Computed values

At the r²SCAN level, Li2MoO4 (lithium molybdate) in #15 shows a calculated density of 4.13 g/cm³, a decomposition energy (negative if stable) of 54 meV atom⁻¹ and an E_coh of 5.15 eV per atom. In experiments on Li2MoO4 (R-3), the density is 3.03 g/cm³ (single crystal).
According to r²SCAN, SrBe2P2 in #164 has a calculated density of 3.19 g/cm³, a decomposition energy (negative if stable) of 39 meV atom⁻¹ and an E_coh of 4.03 eV per atom.
According to GGA-PBEsol, TiCl2 (titanium dichloride) in #225 has a calculated density of 3.441 g/cm³, an average nearest-neighbor distance of 2.650 angstrom, an a-axis length of 6.120 angstrom and a mean distance between the chlorine site and the 4 closest atoms of 2.650 angstrom. In the lab, TiCl2 (P-3m1) shows a density of 3.13 g/cm³ (298 K, printed as relative density).
According to GGA-PBE, KTiSe2 in #166 has a calculated density of 4.17 g/cm³, an E_coh of 4.04 eV per atom and an electronic density of states at the Fermi level N(EF) of 0.33 per eV per atom.
According to r²SCAN+rVV10, Ni2MnO6 in #162 has a calculated density of 5.00 g/cm³, a decomposition energy (negative if stable) of 60 meV atom⁻¹ and an E_coh of 4.64 eV per atom.
At the r²SCAN level, beta-lithium beryllium silicate shows a calculated density of 2.72 g/cm³, a decomposition energy (negative if stable) of -36 meV atom⁻¹ and an E_coh of 5.70 eV per atom. In experiments on Li2BeSiO4 (Pc), the density is 2.69 g/cm³ (liberite, from X-ray cell).
At the r²SCAN level, SrZrO3 (strontium zirconate) in #63 shows a calculated density of 5.41 g/cm³, a decomposition energy (negative if stable) of 7 meV atom⁻¹ and an E_coh of 6.79 eV per atom. In the lab, SrZrO3 (Pnma) shows a density of 5.48 g/cm³.
According to r²SCAN, GaAcO3 in #167 has a calculated density of 9.30 g/cm³ and an E_coh of 5.94 eV per atom.
According to r²SCAN+U, NaMnPd2O6 in #5 has a calculated density of 4.88 g/cm³.
According to r²SCAN+rVV10, Ra2CuO2I in #166 has a calculated density of 6.31 g/cm³, a decomposition energy (negative if stable) of -6 meV atom⁻¹ and an E_coh of 4.49 eV per atom.
According to r²SCAN, Tb2Pd4AsP3 in P4mm has a calculated density of 8.91 g/cm³, a decomposition energy (negative if stable) of 55 meV atom⁻¹ and an electronic density of states at the Fermi level N(EF) of 0.26 per eV per atom.
At the r²SCAN+rVV10 level, YOS in #164 shows a calculated density of 4.27 g/cm³, a decomposition energy (negative if stable) of 186 meV atom⁻¹ and an E_coh of 6.21 eV per atom.